compound & method & result \\
\hline
Pnma Ba3GeO(010) on I-4 Cu2ZnSnS4(001) & r2SCAN+rVV10 & ideal work of separation (W_sep) 1.84 J/m²; shortest film–substrate distance 2.07 angstrom \\
P63/mmc Ti3Al(0001) on Fm-3m VN(100) & r2SCAN+rVV10 & ideal work of separation (W_sep) 3.48 J/m²; shortest film–substrate distance 1.96 angstrom; work function difference (film minus the substrate) 0.625 eV \\
orthorhombic K2Se3(010)/rhombohedral NaHoS2(10-14) & r2SCAN+rVV10 & ideal work of separation (W_sep) 0.480 J/m²; shortest film–substrate distance 3.01 angstrom; interfacial dipole energy -1.22 eV \\
cubic NbRh3(100)/tetragonal CuAl2(101), fit 2 & r2SCAN+rVV10 & ideal work of separation (W_sep) 4.86 J/m²; shortest film–substrate distance 2.42 angstrom; work function difference (film minus the substrate) -0.0325 eV \\